{"compound": "Tl2Te5", "space_group": "Cmc2_1", "method": "r2SCAN+rVV10", "unit cell volume (28 atoms) [Å³]": 994.3}
{"compound": "Ho2MgRu2Si3", "space_group": "Cmcm", "method": "r2SCAN", "unit cell volume [Å³]": 578.9, "number of formula units Z": 4}
{"compound": "potassium metaarsenate (KAsO3)", "space_group": "Immm", "method": "MACE-MPA-0 (machine-learned potential)", "unit cell volume (Z = 4) [Å³]": 407.6}
{"compound": "HfZr3N4", "space_group": "Imm2", "method": "r2SCAN", "unit cell volume [Å³]": 191.1, "number of formula units Z": 2, "volume per atom [Å³]": 11.95}
{"compound": "LFP (LiFePO4)", "space_group": "Pnma", "method": "HSE06+D3", "remark": "D3 may have made this false", "unit cell volume [Å³]": 282.5, "number of formula units Z": 4, "volume per atom [Å³]": 10.09}
{"compound": "rock-salt NaCl", "method": "PBE+D3", "unit cell volume [Å³]": 179.7, "number of atoms in the cell": 8, "volume per atom [Å³]": 22.46}
{"compound": "Sc8As3PTe4", "space_group": "R-3m", "method": "r2SCAN", "unit cell volume (hexagonal axes, 48 atoms) [Å³]": 1089, "volume per atom [Å³]": 22.68}
{"compound": "FrK2AgAu2Sb2", "space_group": "C2/m", "method": "r2SCAN", "unit cell volume [Å³]": 527.3, "number of formula units Z": 2}
{"compound": "LaPtC2", "space_group": "Amm2", "method": "PET-OMat-S (machine-learned potential)", "unit cell volume [Å³]": 124.7, "number of formula units Z": 2}
{"compound": "SnCdTe2", "space_group": "P3m1", "method": "rVV10", "unit cell volume [Å³]": 304.2, "number of formula units Z": 2}
{"compound": "MgHfRhGa", "space_group": "F-43m", "method": "r2SCAN", "unit cell volume [Å³]": 267.4, "number of atoms in the cell": 16}
{"compound": "Sr3MgIn2", "space_group": "P2/m", "method": "PBEsol", "unit cell volume (Z = 1) [Å³]": 197.1, "volume per atom [Å³]": 32.85}
{"compound": "tungsten (W)", "space_group": "Im-3m", "method": "r2SCAN", "unit cell volume [Å³]": 31.82, "number of atoms in the cell": 2, "volume per atom [Å³]": 15.91}
{"compound": "delafossite cuprous aluminate", "space_group": "R-3m", "method": "revPBE+D3", "unit cell volume (hexagonal axes, Z = 3) [Å³]": 119.2, "volume per atom [Å³]": 9.930}
{"compound": "Ba4Al3B3O13", "space_group": "P-43n", "method": "r2SCAN", "unit cell volume [Å³]": 690.9, "number of formula units Z": 2}
{"compound": "distorted perovskite calcium hafnium sulfide", "method": "r2SCAN+D3", "unit cell volume (Z = 4) [Å³]": 430.4}
{"compound": "rock-salt niobium monocarbide", "space_group": "Fm-3m", "method": "MACE-MPA-0 (machine-learned potential)", "unit cell volume [Å³]": 91.26, "number of formula units Z": 4, "volume per atom [Å³]": 11.41}
{"compound": "Mn2IrCo2PdGa2", "space_group": "P-4m2", "method": "PET-OMat-S (machine-learned potential)", "unit cell volume [Å³]": 105.2, "number of atoms in the cell": 8, "volume per atom [Å³]": 13.15}
{"compound": "NbZrTi2O8", "space_group": "I-4m2", "method": "PBE", "unit cell volume [Å³]": 293.2, "number of formula units Z": 2, "volume per atom [Å³]": 12.22}
{"compound": "Ag4CuSn3Se8", "space_group": "C2/m", "method": "r2SCAN", "unit cell volume [Å³]": 710.4, "number of formula units Z": 2}
{"compound": "InGa5NP4As", "space_group": "R3", "method": "r2SCAN", "unit cell volume (hexagonal axes) [Å³]": 709.6, "number of formula units Z": 3}
{"compound": "GeSiO4", "space_group": "C2", "method": "rigid-ion Morse (force field)", "unit cell volume [Å³]": 423.3, "number of formula units Z": 4}
{"compound": "cubic rhenium trioxide", "space_group": "Pm-3m", "method": "MACE-MPA-0 (machine-learned potential)", "unit cell volume [Å³]": 54.47, "number of formula units Z": 1}
{"compound": "CoMnO3(OH)", "space_group": "Pm", "method": "r2SCAN+rVV10", "unit cell volume (7 atoms) [Å³]": 54.60}
{"compound": "Nb2OsB2", "space_group": "P4/mnc", "method": "PBE", "unit cell volume [Å³]": 240.8, "number of atoms in the cell": 20}
{"compound": "Pb6CdSe7", "space_group": "I4/mmm", "method": "PBEsol", "unit cell volume [Å³]": 773.9, "number of formula units Z": 2}
{"compound": "Mg3Zn5S5Te3", "space_group": "P3m1", "method": "r2SCAN", "unit cell volume [Å³]": 386.4, "number of atoms in the cell": 16, "volume per atom [Å³]": 24.15}
{"compound": "Pd2PtIn3", "space_group": "P-3m1", "method": "PBEsol", "unit cell volume [Å³]": 103.5, "number of atoms in the cell": 6}
{"compound": "ScRu2BP", "space_group": "Cmcm", "method": "PBEsol", "unit cell volume (20 atoms) [Å³]": 279.0, "volume per atom [Å³]": 13.95}
{"compound": "CaBeSbH", "space_group": "P3m1", "method": "r2SCAN", "unit cell volume (Z = 1) [Å³]": 69.28}
{"compound": "C7H8AgN3O4", "space_group": "P-1", "method": "r2SCAN+rVV10", "unit cell volume [Å³]": 433.3, "number of atoms in the cell": 46}
{"compound": "platinum(IV) sulfide (PtS2)", "space_group": "R-3m", "method": "r2SCAN+rVV10", "unit cell volume (hexagonal axes) [Å³]": 178.7, "number of atoms in the cell": 9, "volume per atom [Å³]": 19.85}